First-principles data

When a trigonal La2O3(0001)/bcc Mo(111) stack is calculated with r2SCAN+rVV10 (remark: this method missed its lab check), the film electronic permittivity (out-of-plane) is 4.42.